crystal	space group	method	remark	result
BaSrOI2	Ima2, orthorhombic	PBE	-	volume of the unit cell (Z = 4) 707.9 Å³
Gd3IrGa2AlGe2	Amm2, orthorhombic	r²SCAN	-	unit cell volume (Z = 2) 360.5 Å³; volume per atom 20.03 Å³
Sn5GeC6	P31m, trigonal	PET-OMAD-S+D3(BJ) (machine-learned potential)	-	unit-cell volume (12 atoms) 178.7 Å³; volume per atom 14.90 Å³
ZrFeCoAl	F-43m, cubic	r²SCAN	-	unit-cell volume (Z = 4) 226.9 Å³; volume per atom 14.18 Å³
Ba2MgSbO6	Fm-3m, cubic	r²SCAN	-	cell volume V (40 atoms) 550.0 Å³
FeCoO4	Imm2, orthorhombic	PBEsol	-	cell volume (Z = 4) 204.9 Å³
Fe5Si3	Cmmm	r²SCAN	-	unit cell volume (Z = 2) 166.0 Å³
Si3C2	Cm, monoclinic	r²SCAN	-	volume of the unit cell 238.3 Å³; number of formula units Z 4
GeS	R-3m	r2SCAN+D4	-	unit cell volume (hexagonal axes, Z = 6) 256.8 Å³
Ca2LaH7	P3m1, trigonal	r²SCAN	-	volume of the conventional unit cell (10 atoms) 125.3 Å³
Li2AlF5	Cmcm, orthorhombic	r²SCAN	-	unit cell volume (32 atoms) 343.4 Å³
TaNbP2	Pmm2, orthorhombic	PBE	-	cell volume V (4 atoms) 63.87 Å³
PuRh3	Pm-3m, cubic	MACE-MPA-0 (machine-learned potential)	-	volume of the unit cell (4 atoms) 66.18 Å³
Ba2MgO3	Immm, orthorhombic	r2SCAN+rVV10	-	unit cell volume (12 atoms) 209.3 Å³
RbLaS4	P4/nbm, tetragonal	r2SCAN+rVV10	-	unit cell volume (Z = 2) 312.4 Å³
La2Zn6Sn3	P-62m, hexagonal	r²SCAN	-	cell volume V (Z = 1) 241.5 Å³
Sc2ZrWO8	I-4, tetragonal	r²SCAN	-	cell volume V 265.2 Å³; number of formula units Z 2; volume per atom 11.05 Å³
BaCoAsO6	P312, trigonal	HSE06	-	volume of the unit cell (Z = 1) 119.6 Å³
L10 NiFe	-	PET-OMat-S (machine-learned potential)	-	volume of the conventional unit cell 22.39 Å³; number of formula units Z 1
MoCoBe	Cmcm, orthorhombic	r²SCAN	-	conventional cell volume (24 atoms) 270.0 Å³; volume per atom 11.25 Å³
PrVO2S	P4/mmm, tetragonal	PBE	-	unit-cell volume 72.89 Å³; number of formula units Z 1; volume per atom 14.58 Å³
CIN	P4/nmm, tetragonal	rVV10	-	unit cell volume 157.4 Å³; number of atoms in the cell 6
KSc2F7	Cmmm, orthorhombic	r²SCAN	-	unit-cell volume 279.4 Å³; number of formula units Z 2
Fr2As3	Fmmm, orthorhombic	PBEsol	-	volume of the conventional unit cell 1615 Å³; number of formula units Z 8
Mg3Ni2Si	Fd-3m, cubic	r²SCAN	-	unit cell volume 1417 Å³; number of atoms in the cell 96; volume per atom 14.76 Å³
AlAg2	I4/mmm, tetragonal	EAM (force field)	doubtful: it relaxed to a cell whose proportions differ from the given one's by over 8%	unit cell volume (Z = 2) 105.0 Å³
Sc2Ir3PdSi4	P-4m2	HSEsol	-	unit-cell volume 154.7 Å³; number of atoms in the cell 10; volume per atom 15.47 Å³
Cs2InBiI6	R-3, rhombohedral	PET-MAD-S 1.6+D3(BJ) (machine-learned potential)	-	unit cell volume (hexagonal axes, 30 atoms) 1422 Å³
Mn3AuN	P-4m2, tetragonal	PBEsol	-	volume of the unit cell 58.34 Å³; number of atoms in the cell 5
beta-hafnium molybdate	-	r2SCANh	-	cell volume (Z = 4) 564.5 Å³; volume per atom 12.83 Å³
Co2S3O8	C2/c, monoclinic	PBE+U	-	unit cell volume 786.8 Å³; number of formula units Z 4
Cu3Ag3Sn2In2	Pm, monoclinic	PET-OMat-S (machine-learned potential)	-	unit-cell volume 193.2 Å³; number of atoms in the cell 10